Computed values

[r²SCAN+D3(BJ)] C12H10Cl2ZnN2O4 (space group P-1), +3% uniaxial strain along [100] (remark: doubtful): direction-averaged hole mass m_h (harmonic mean) = 1.895 m_0
[r²SCAN+rVV10] rhombohedral SbCr₂AlO₆ (space group R3) (remark: doubtful): direction-averaged hole mass m_h (harmonic mean) = 2.034 m_0
[PBEsol] tetragonal PbCrO₄ (space group I4₁/a): direction-averaged hole mass m_h (harmonic mean) = 0.983 m_0
[optB88-vdW] O1-NiO₂ (space group P3̄m1), -1.6% uniaxial strain along [1-100] (remark: doubtful: it relaxed to a cell whose proportions differ from the given one's by over 8%): direction-averaged hole mass m_h (harmonic mean) = 3.250 m_0, strain energy per atom = 2.368 meV/atom, axial stress under uniaxial loading (tensile positive) = -4.921 GPa